orthorhombic lutetium scandate in Pnma, #62 | r²SCAN | density: 7.48 g/cc | formation energy ΔEcp relative to the most competing phases: 43 meV/atom | cohesive energy per atom: 7.19 eV atom⁻¹
cubic KFeO₃ in Fd-3m, #227 | GGA-PBE | density: 3.79 g/cc | formation energy ΔEcp relative to the most competing phases: 184 meV/atom | cohesive energy per atom: 4.22 eV atom⁻¹ | DOS at EF: 0.02 per eV per atom
orthorhombic Rh₂Ir₃Si₃ in Pbam, #55 | GGA-PBE | density: 13.13 g/cc | formation energy ΔEcp relative to the most competing phases: 68 meV/atom | cohesive energy per atom: 6.49 eV atom⁻¹ | DOS at EF: 0.46 per eV per atom
orthorhombic ZrRe₄Si₂ in Cmmm, #65 | r²SCAN | density: 13.42 g/cc | cohesive energy per atom: 6.86 eV atom⁻¹ | DOS at EF: 0.43 per eV per atom
rhombohedral SnSiO₃ in R3m, #160 | GGA-PBE | density: 6.19 g/cc | cohesive energy per atom: 5.11 eV atom⁻¹
tetragonal LaCo₂As₂ in I4/mmm, #139 | GGA-PBE | density: 7.74 g/cc | formation energy ΔEcp relative to the most competing phases: -6 meV/atom | cohesive energy per atom: 4.79 eV atom⁻¹ | DOS at EF: 0.59 per eV per atom
monoclinic LiCu₃Cl₄ in C2, #5 | r²SCAN | density: 3.65 g/cc | cohesive energy per atom: 3.23 eV atom⁻¹
tetragonal RbFe₂Cl₂F₅ in P4/mbm, #127 | r2SCAN+rVV10 | density: 3.37 g/cc | formation energy ΔEcp relative to the most competing phases: 18 meV/atom | cohesive energy per atom: 4.15 eV atom⁻¹
hexagonal Na₃OI in P6₃/mmc, #194 | r²SCAN | density: 2.79 g/cc | formation energy ΔEcp relative to the most competing phases: 104 meV/atom | cohesive energy per atom: 2.79 eV atom⁻¹
MoGaSb in P4/nmm | r²SCAN | density: 8.92 g/cc | cohesive energy per atom: 3.82 eV atom⁻¹ | DOS at EF: 0.102 per eV per atom
Ti2CuH2 in I4/mmm | r²SCAN | density: 5.37 g/cc | formation energy ΔEcp relative to the most competing phases: 55 meV/atom | cohesive energy per atom: 3.92 eV atom⁻¹ | DOS at EF: 0.61 per eV per atom
tetragonal CuPH₂ in P4₂22, #93 | r2SCAN+rVV10 | density: 3.13 g/cc | formation energy ΔEcp relative to the most competing phases: 120 meV/atom | cohesive energy per atom: 3.04 eV atom⁻¹
monoclinic KNaCoO₃ in Cc, #9 | r2SCAN+rVV10 | density: 2.97 g/cc | formation energy ΔEcp relative to the most competing phases: 50 meV/atom | cohesive energy per atom: 4.07 eV atom⁻¹
hexagonal KNaPo₂ in P6₃/mmc, #194 | r2SCAN+rVV10 | density: 5.04 g/cc | cohesive energy per atom: 2.47 eV atom⁻¹
tetragonal CsAlGeSe₄ in I-4, #82 | r2SCAN+rVV10 | density: 4.16 g/cc | formation energy ΔEcp relative to the most competing phases: -22 meV/atom | cohesive energy per atom: 3.71 eV atom⁻¹
MgScAlO4 in R3m | r²SCAN | density: 3.52 g/cc
tetragonal HoPd₄Au₂Hg in I4/mmm, #139 | vdW-DF3-opt2 | density: 14.37 g/cc | formation energy ΔEcp relative to the most competing phases: 4 meV/atom | DOS at EF: 0.24 per eV per atom
hexagonal ZrPdAs in P-62m, #189, no spin | r²SCAN | density: 8.73 g/cc | cohesive energy per atom: 5.19 eV atom⁻¹ | DOS at EF: 0.81 per eV per atom
hexagonal Lu₂IrAl₃ in P6₃/mmc, #194 | r²SCAN | density: 9.53 g/cc | cohesive energy per atom: 5.28 eV atom⁻¹ | DOS at EF: 0.36 per eV per atom
monoclinic potassium manganate in C2/m, #12 | r2SCAN+U | density: 2.83 g/cc; vs observed: K2MnO4 (Pnma): density 2.8 g/cm³ (296 K)
monoclinic Ti₂N₂IF in C2/c, #15 | r2SCAN+rVV10 | density: 4.16 g/cc | cohesive energy per atom: 5.60 eV atom⁻¹
rhombohedral KY₂AgS₄ in R3m, #160 | r²SCAN | density: 3.82 g/cc | formation energy ΔEcp relative to the most competing phases: 11 meV/atom | cohesive energy per atom: 4.84 eV atom⁻¹
hexagonal sodium ferrite in P6₃mc, #186 | r2SCAN+U | density: 4.31 g/cc | formation energy ΔEcp relative to the most competing phases: 17 meV/atom; vs observed: NaFeO2 (phase not stated): density 4.05 g/cm³
monoclinic CuNi₂Cl₇ in P2/c, #13 | r²SCAN | density: 2.84 g/cc | formation energy ΔEcp relative to the most competing phases: 49 meV/atom | cohesive energy per atom: 3.06 eV atom⁻¹
trigonal Th₃CO in P3m1, #156 | r²SCAN | density: 11.13 g/cc | formation energy ΔEcp relative to the most competing phases: 157 meV/atom | cohesive energy per atom: 6.94 eV atom⁻¹ | DOS at EF: 0.70 per eV per atom
rhombohedral silver zirconium phosphate in R-3c, #167 | r2SCAN+rVV10 | density: 3.71 g/cc | formation energy ΔEcp relative to the most competing phases: -16 meV/atom | cohesive energy per atom: 6.10 eV atom⁻¹
monoclinic Ca₂YS₃ in C2/m, #12 | r²SCAN | density: 3.31 g/cc | formation energy ΔEcp relative to the most competing phases: 20 meV/atom | cohesive energy per atom: 5.23 eV atom⁻¹ | DOS at EF: 0.29 per eV per atom
orthorhombic BaNdB₈ in Cmmm, #65 | GGA-PBE | density: 5.28 g/cc | formation energy ΔEcp relative to the most competing phases: 154 meV/atom | DOS at EF: 0.18 per eV per atom
monoclinic Lu₂YPt₂ in P2₁/m, #11 | r²SCAN | density: 11.31 g/cc | cohesive energy per atom: 5.95 eV atom⁻¹ | DOS at EF: 0.661 per eV per atom
monoclinic Ca₂NiIrO₆ in P2₁/c, #14 | r²SCAN | density: 6.31 g/cc | cohesive energy per atom: 5.25 eV atom⁻¹
RbMg2BiTe in I4mm | r2SCAN+rVV10 | density: 4.62 g/cc | formation energy ΔEcp relative to the most competing phases: -12 meV/atom | cohesive energy per atom: 2.72 eV atom⁻¹
monoclinic EuBe₃Al₂O₇ in Cm, #8 | r²SCAN | density: 4.86 g/cc | formation energy ΔEcp relative to the most competing phases: 52 meV/atom | cohesive energy per atom: 6.22 eV atom⁻¹